formula & symmetry & functional & result \\
\hline
Co$_{4}$Ti$_{3}$Fe & Im$\bar{3}$m & r²SCAN & volume of the conventional unit cell (Z = 2) 205.4 Å³ \\
Pt2CuSn & I4/mmm & r²SCAN & volume of the conventional unit cell (8 atoms) 124.0 Å³ \\
PtSnBi & P2/m & r²SCAN & volume of the conventional unit cell (6 atoms) 151.3 Å³ \\
SrPdH6 & R-3m & HSE06 & volume of the conventional unit cell (hexagonal axes) 249.9 Å³; number of formula units Z 3; volume per atom 10.41 Å³ \\